formula, space group, functional, result
La1 Ru1 Sb3, Pbcm, r²SCAN+rVV10, La 5d partial density of states at the Fermi level per eV per La atom 0.40; La 4f partial density of states at the Fermi level per eV per La atom 0.10; Ru 4d partial density of states at the Fermi level per eV per Ru atom 0.95; Sb 5s partial density of states at the Fermi level per eV per Sb atom 0.038; Sb 5p partial density of states at the Fermi level per eV per Sb atom 0.27
Ga2 Sc3 Zn4, C2/m, r2SCAN, Sc 3d partial density of states at the Fermi level per eV per Sc atom 0.93; Zn 3d partial density of states at the Fermi level per eV per Zn atom 0.014; Ga 4s partial density of states at the Fermi level per eV per Ga atom 0.008; Ga 4p partial density of states at the Fermi level per eV per Ga atom 0.23
Sb3 Te1, R-3m, r²SCAN+rVV10, Sb 5s partial density of states at the Fermi level per eV per Sb atom 0.051; Sb 5p partial density of states at the Fermi level per eV per Sb atom 0.58; Te 5s partial density of states at the Fermi level per eV per Te atom 0.070; Te 5p partial density of states at the Fermi level per eV per Te atom 0.29
Cr3 Li4 O16 Sn5, Cm, r²SCAN+U, Cr 3d partial density of states at the Fermi level per eV per Cr atom 0.074; Sn 5s partial density of states at the Fermi level per eV per Sn atom 0.025; Sn 5p partial density of states at the Fermi level per eV per Sn atom 0.004; O 2p partial density of states at the Fermi level per eV per O atom 0.009
Co3 P2 Y1, C2/m, r2SCAN, Y 4d partial density of states at the Fermi level per eV per Y atom 0.22; Co 3d partial density of states at the Fermi level per eV per Co atom 0.54; P 3p partial density of states at the Fermi level per eV per P atom 0.12
Sc2Ag4In3, P-3m1, r2SCAN, Sc 3d partial density of states at the Fermi level per eV per Sc atom 0.98; Ag 4d partial density of states at the Fermi level per eV per Ag atom 0.047; In 5s partial density of states at the Fermi level per eV per In atom 0.055; In 5p partial density of states at the Fermi level per eV per In atom 0.28
K2 Mg5 Sn3, I4/mmm, r2SCAN, Sn 5s partial density of states at the Fermi level per eV per Sn atom 0.008; Sn 5p partial density of states at the Fermi level per eV per Sn atom 0.69
Y2Ir3Al5, Cmc21, r2SCAN, Y 4d partial density of states at the Fermi level per eV per Y atom 0.56; Ir 5d partial density of states at the Fermi level per eV per Ir atom 0.37; Al 3p partial density of states at the Fermi level per eV per Al atom 0.35
Li1 Mn1 O6 Pb2, R3, r2SCAN, Pb 6s partial density of states at the Fermi level per eV per Pb atom 0.14; Pb 6p partial density of states at the Fermi level per eV per Pb atom 0.016; Mn 3d partial density of states at the Fermi level per eV per Mn atom 0.093; O 2p partial density of states at the Fermi level per eV per O atom 0.095
Nb7 Ta2 Ti3, Immm, r2SCAN, Ti 3d partial density of states at the Fermi level per eV per Ti atom 1.45; Ta 5d partial density of states at the Fermi level per eV per Ta atom 1.32; Nb 4d partial density of states at the Fermi level per eV per Nb atom 1.14
Ga1 Ni2 Zn1, P4/mmm, r2SCAN, Ni 3d partial density of states at the Fermi level per eV per Ni atom 0.64; Zn 3d partial density of states at the Fermi level per eV per Zn atom 0.011; Ga 4s partial density of states at the Fermi level per eV per Ga atom 0.054; Ga 4p partial density of states at the Fermi level per eV per Ga atom 0.28
Al2 Ge3 Y2, C2/m, r2SCAN, Y 4d partial density of states at the Fermi level per eV per Y atom 1.02; Al 3p partial density of states at the Fermi level per eV per Al atom 0.23; Ge 4s partial density of states at the Fermi level per eV per Ge atom 0.049; Ge 4p partial density of states at the Fermi level per eV per Ge atom 0.25
Ag2 La1 Mg1, Amm2, r2SCAN, La 5d partial density of states at the Fermi level per eV per La atom 1.75; La 4f partial density of states at the Fermi level per eV per La atom 0.15; Ag 4d partial density of states at the Fermi level per eV per Ag atom 0.064
La6 Sc1 Te8, R-3, r²SCAN+rVV10, La 5d partial density of states at the Fermi level per eV per La atom 0.61; La 4f partial density of states at the Fermi level per eV per La atom 0.11; Sc 3d partial density of states at the Fermi level per eV per Sc atom 0.96; Te 5s partial density of states at the Fermi level per eV per Te atom 0.005; Te 5p partial density of states at the Fermi level per eV per Te atom 0.042
Al2 Fe2 V3, R-3m, r2SCAN, V 3d partial density of states at the Fermi level per eV per V atom 0.46; Fe 3d partial density of states at the Fermi level per eV per Fe atom 0.54; Al 3p partial density of states at the Fermi level per eV per Al atom 0.17
La3MgAg4, P4/mmm, r2SCAN, La 5d partial density of states at the Fermi level per eV per La atom 1.53; La 4f partial density of states at the Fermi level per eV per La atom 0.16; Ag 4d partial density of states at the Fermi level per eV per Ag atom 0.068